DFT results

* cubic Ge4 Na3 Ru4 [I$\bar{4}$3m, no. 217]: r2SCAN magnetic moment 0.00 μB per formula unit
* orthorhombic Ba1 Cs2 S2 [Ibam, no. 72]: r2SCAN+rVV10 total magnetic moment 0.00 μB per formula unit
* trigonal Ca2 La6 O9 [P$\bar{3}$m1, no. 164]: r2SCAN net magnetic moment 0.00 μB per formula unit
* cubic K3 Mn1 Se4 [I$\bar{4}$3m, no. 217]: r2SCAN net moment per formula unit 0.00 μB
* LaNb3O9 [C2/m]: HSE06 total spin moment 0.00 μB per formula unit
* orthorhombic Ag6 Pd2 Ru1 [Immm, no. 71]: PBEsol (remark: another spin order may be lower) total spin moment 1.87 μB per formula unit
* Hf3ZrCo4Ni4In4 [P-43m]: LDA (remark: another spin order may be lower) magnetic moment 1.99 μB/formula unit
* FeIr2 [I4/mmm]: r2SCAN magnetic moment 0.00 μB per formula unit
* K4MnO4 [P-1]: r2SCAN+U total moment μ$_{tot}$ 3.00 μB per formula unit
* orthorhombic S5 Sb2 Te1 [Cmcm, no. 63]: r2SCAN+D4 net moment per formula unit 0.00 μB
* trigonal Hg1 Mn3 Se1 Te3 [P3m1, no. 156]: PBEsol (remark: not the ground state) net magnetic moment per f.u. 14.78 μB
* Fe4ZnGa [C2/m]: PBEsol+SOC total moment μ$_{tot}$ 8.93 μB per formula unit
* Ag2W2O7 [Fd-3m]: r2SCAN magnetic moment 0.00 μB per formula unit
* monoclinic Mn2 Se3 [P2$_1$/m, no. 11]: r2SCAN (remark: another spin order may be lower) net moment per formula unit 8.0 μB
* hexagonal Eu1 Ga1 Ge1 [P6$_3$/mmc, no. 194]: PBEsol (remark: other calculations of this phase find no net moment) magnetic moment per formula unit 6.95 μB
* hexagonal Er5 Ga3 [P6$_3$/mcm, no. 193]: r2SCAN (remark: 4f moments left out) total moment μ$_{tot}$ 0.78 μB per formula unit